First-principles data

Q: What does PET-OMAD-S (machine-learned potential) give for CaZnBr2 (R-3m)?
A: The volume of the conventional unit cell (hexagonal axes, Z = 3) is 455.9 Å³ and the volume per atom is 37.99 Å³.